[r2SCAN+SOC] Nb2Ge (I4/mcm), neutral vacancy on the Ge sublattice (VGe), calculated in a cell of 24 atoms: D(E) averaged from about 0.4 eV below to about 0.4 eV above E_F = 0.729 states/eV per atom